DFT-HSE06 run on CdHg₃STe₃ [Amm2] finished: unit cell volume = 524.5 Å³, number of atoms in the cell = 16